Simulation summary

C14H26Cu2N4O10 (P-1) | r²SCAN+rVV10 | saturation magnetic polarisation Js 0.047 T
Al2GeO (I-42d), positive charge carriers (holes) | HSE06 with spin–orbit coupling | (S²σ/τ)_max at room temperature 5.6 ×10¹⁰ W/(m K² s) | (S²σ/τ)_max at T = 600 K 19 ×10¹⁰ W/(m K² s) | (S²σ/τ)_max at T = 900 K 36 ×10¹⁰ W/(m K² s)
SbTe (P-3m1), positive charge carriers (holes) | HSE06 with spin–orbit coupling | Seebeck coefficient (1e+20 cm⁻³ doping, 900 K) 79 uV/K
(110) Rb2NbF2Br4 surface (C2/m), 11.9-Å-thick slab | DFT-PBEsol (remark: doubtful: a missing or small moment may come from starting with too little spin, or none) | DOS within ~0.2 eV of EF 0.523 states/eV per atom